r2SCAN meta-GGA predicts that Ho2MgGe2 (P4/mbm) has a mean Bader charge (Ho) of 1.40 e, a mean Bader charge (Mg) of 1.04 e and a mean Bader charge (Ge) of -1.92 e.
r2SCAN meta-GGA gives Bi₂SnF₈ (C2/m, monoclinic) a mean Bader charge (Bi) of 2.28 e, a mean Bader charge (Sn) of 1.70 e and a mean Bader charge (F) of -0.78 e.
r2SCAN+U+rVV10 predicts that Cr(NH₃)F₃ (Aem2, orthorhombic) has a mean Bader charge (Cr) of 2.04 e, a mean Bader charge (N) of -1.21 e, a mean Bader charge (H) of 0.46 e and a mean Bader charge (F) of -0.74 e.
r2SCAN+rVV10 gives Cs₃Ca₂InCl₉ (P3̄m1, trigonal) a mean Bader charge (Cs) of 0.89 e, a mean Bader charge (Ca) of 1.58 e, a mean Bader charge (In) of 1.31 e and a mean Bader charge (Cl) of -0.79 e.
r2SCAN meta-GGA gives KSr₂OsO₅ (Immm, orthorhombic) a mean Bader charge (K) of 0.84 e, a mean Bader charge (Sr) of 1.57 e, a mean Bader charge (Os) of 2.30 e and a mean Bader charge (O) of -1.26 e.
r2SCAN meta-GGA predicts that Na2HfGeSe4 (P2/m) has a mean Bader charge (Na) of 0.86 e, a mean Bader charge (Hf) of 2.10 e, a mean Bader charge (Ge) of 0.80 e and a mean Bader charge (Se) of -1.15 e.
r2SCAN meta-GGA predicts that Rb₆CdO₄ (P6₃mc, hexagonal) has a mean Bader charge (Rb) of 0.78 e, a mean Bader charge (Cd) of 1.01 e and a mean Bader charge (O) of -1.42 e.
r2SCAN meta-GGA predicts that Ti₂MoMn (P4/mmm, tetragonal) has a mean Bader charge (Ti) of 1.04 e, a mean Bader charge (Mo) of -1.30 e and a mean Bader charge (Mn) of -0.78 e.
r2SCAN meta-GGA predicts that Zr₂Ti₅Co₂Pd (P4/mbm, tetragonal) has a mean Bader charge (Zr) of 0.62 e, a mean Bader charge (Ti) of 1.00 e, a mean Bader charge (Co) of -2.16 e and a mean Bader charge (Pd) of -1.90 e.
r2SCAN meta-GGA predicts that KGa(SeO₃)₂ (Pnma, orthorhombic) has a mean Bader charge (K) of 0.89 e, a mean Bader charge (Ga) of 2.05 e, a mean Bader charge (Se) of 2.04 e and a mean Bader charge (O) of -1.17 e.
r2SCAN+rVV10 predicts that C₄H₈Cl₃NO (Cc, monoclinic) has a mean Bader charge (C) of 0.63 e, a mean Bader charge (H) of 0.08 e, a mean Bader charge (O) of -1.25 e, a mean Bader charge (N) of -1.31 e and a mean Bader charge (Cl) of -0.19 e.
r2SCAN+rVV10 predicts that C₁₂H₁₄CdCl₂N₂ (P2₁/c, monoclinic) has a mean Bader charge (N) of -1.33 e, a mean Bader charge (H) of 0.06 e, a mean Bader charge (Cd) of 1.23 e, a mean Bader charge (C) of 0.16 e and a mean Bader charge (Cl) of -0.69 e.